Computed values

- FeF4 (No. 18): HSE06 hybrid DFT decrease in HSE06 E_g on switching to the FM configuration 0.11 eV, FM-state bandgap (HSE06) 3.44 eV
- FeMgO2 (No. 88): HSE06 hybrid DFT decrease in HSE06 E_g on switching to the FM configuration 0.70 eV, FM-state bandgap (HSE06) 2.30 eV